Crystal & Space group & System & Method & Remark & Magnetic moment [μ_B/atom] \\
\hline
AsO5PdSr & C2/c & - & r²SCAN & - & 0.0 \\
TlTaSe3 (thallium tantalum selenide) & Pnma & - & r²SCAN+rVV10 & - & 0.0 \\
SiClF3 (chlorotrifluorosilane) & P2_1 & - & r²SCAN+rVV10 & - & 0.0 \\
U2RhC2 (uranium rhodium carbide) & I4/mmm & - & r²SCAN & - & 0.5 \\
MoSn4S10 & C2/m & - & HISS & - & 0.1 \\
Sr3LaCo2Ta2O12 & P1 & - & r²SCAN+U & - & 0.0 \\
LuMg2Ir & Cmcm & - & r²SCAN & - & 0.0 \\
EuF4H2 & Fddd & - & r²SCAN & - & 1.0 \\
Mg3Ni3MnO8 (magnesium nickel manganese oxide) & R-3m & - & r²SCAN+U & - & 0.2 \\
thiospinel CuRh2S4 & - & - & r²SCAN0 & - & 0.0 \\
Li3Pt4Ge (lithium platinum germanide) & I4/mmm & - & r²SCAN & - & 0.0 \\
Hf-Mn-Al compound Hf2Mn2Al & P4/mbm & - & r²SCAN & - & 1.0 \\
SbSiSe3 & P-31m & - & HSE06+D3 & - & 0.0 \\
Ag4(S2O7)(SO4) & P1 & - & r²SCAN+rVV10 & - & 0.0 \\
SiPOF5 & Cm & - & HSE06+D3 & - & 0.0 \\
TaSe2 (tantalum diselenide) & P-62c & - & r²SCAN+D4 & the magnetic order is undecided & 0.3 \\
perovskite sodium uranate(V) & - & - & r²SCAN+U & - & 0.0 \\
Ga2S4Te & I4/m & - & HSE06+D3 & - & 0.0 \\
Mn3FeGe3 & P-6c2 & - & r²SCAN & - & 0.0 \\
Ba3NiTa2O9 (barium nickel tantalate) & P-3m1 & - & r²SCANh & in its own antiferromagnetic order & 0.0 \\
CaNi5P2 (calcium nickel phosphide) & Immm & - & r²SCAN & - & 0.1 \\
CaC6 (calcium carbide) & Cmmm & - & r²SCAN & - & 0.0 \\
Ti-Cu-Al compound Ti5Cu6Al & Immm & (010) biaxial strain, ε = +0.8% & HSE06 & - & 0.4 \\
Zr2VFe5B2 & P4/mbm & - & r²SCAN & - & 0.0 \\
Ag5Bi2O6 & P-31m & - & r²SCAN & - & 0.0 \\
Ca2RhN2 & I4/mmm & - & r²SCAN & - & 0.0 \\
K3Ce2PuTe6 (potassium cerium plutonium telluride) & C2/m & - & r²SCAN+rVV10 & - & 0.6 \\
SrPd2As2 (strontium palladium arsenide) & I4/mmm & - & r²SCAN+rVV10 & - & 0.0 \\
Ce2CuRuSi2 (cerium copper ruthenium silicide) & P-4m2 & (001) biaxial strain, ε = +1.5% & PBEsol & - & 0.2 \\
K5AmO6 (potassium americium oxide) & C2/m & - & r²SCAN & - & 0.2 \\
ordered Rb1.5K0.5BaCu & P-3m1 & - & r²SCAN & - & 0.0 \\
Cs2LiVI6 & P-3m1 & - & WC & - & 0.2 \\